DFT results

tetragonal zirconium dioxide was studied in PBE, where its unit cell volume equals 69.57 Å³ and its number of atoms in the cell equals 6.